[r2SCAN meta-GGA] Ta2Ni3 (I4/mmm, no. 139), (112) slab: work function = 4.0 eV